Computed values

Calculations on CaSnO2 in P4mm with r2SCAN+rVV10 yield a volume of the unit cell (4 atoms) of 68.93 Å³.
With r2SCAN meta-GGA, we obtain for Ba13In2 in P-1 a cell volume V (15 atoms) of 870.1 Å³.
With r2SCAN meta-GGA, we obtain for tetragonal BaCuO2 in P4/mmm a unit cell volume of 60.28 Å³ and a number of atoms in the cell of 4.
With DFT (PBEsol), we obtain for tetragonal YTaO4 in P-4m2 a conventional cell volume (6 atoms) of 67.40 Å³.
Calculations on monoclinic La6CoPd3 in P2_1/c with r2SCAN meta-GGA yield a cell volume V of 587.4 Å³ and a number of atoms in the cell of 20.
Calculations on monoclinic AgAuCl2 in C2/m with r2SCAN+rVV10 yield a unit cell volume (Z = 2) of 197.9 Å³.
Calculations on tetragonal MgSn3Cd2O6 in P4mm with SevenNet-l3i5+D3(BJ) (machine-learned potential) yield a cell volume V (Z = 1) of 188.1 Å³.
Calculations on orthorhombic SrCa5HfO8 in Immm with DFT (PBEsol) yield a unit-cell volume of 441.4 Å³ and a number of atoms in the cell of 30.